Calculations on TiCrC₂ (R-3m) with DFT (PBEsol) yield a minimum optical phonon frequency ω_min at the Γ point (imaginary modes negative) of 176.9 cm⁻¹, a mean coefficient of linear thermal expansion at room temperature of 7.581 ppm/K, a linear thermal expansion coefficient perpendicular to the c axis at room temperature of 9.819 ppm/K, a c-axis coefficient of thermal expansion (CTE) at room temperature of 3.104 ppm/K, a macroscopic Grüneisen parameter at room temperature of 2.140 and a heat capacity Cp at room temperature of 71.80 J/(mol K).

Calculations on wurtzite ZnSe (P63mc) with DFT (PBEsol) yield a minimum optical phonon frequency ω_min at the Γ point (imaginary modes negative) of 53.26 cm⁻¹, a mean coefficient of linear thermal expansion at room temperature of 7.178 ppm/K, a linear thermal expansion coefficient perpendicular to the c axis at room temperature of 7.373 ppm/K, a c-axis coefficient of thermal expansion (CTE) at room temperature of 6.788 ppm/K, a macroscopic Grüneisen parameter at room temperature of 0.798 and a heat capacity Cp at room temperature of 47.54 J/(mol K). Measurements on ZnSe (sphalerite, F-43m) find a linear thermal expansion coefficient of 7.1 10⁻⁶/K, a linear thermal expansion coefficient of 7.8 10⁻⁶/K and a heat capacity of 49 J/(mol K). Measurements on ZnSe (zincblende, F-43m) find a linear thermal expansion coefficient of 7.7 10⁻⁶/K (300 K) and a Grüneisen parameter of 0 (low-temperature limit, from thermal expansion).